First-principles data

Mg-Ag-In compound MgAgIn2 (R-3m) by r2SCAN -> nearest neighbours (Ag–In) 2.92 Å, nearest neighbours (Mg–In) 3.08 Å
KNaTaCl6 (potassium sodium tantalum chloride) (P-31c) by r²SCAN+rVV10 -> nearest neighbours (Ta–Cl) 2.42 Å, nearest neighbours (Na–Cl) 2.76 Å, nearest neighbours (K–Cl) 3.07 Å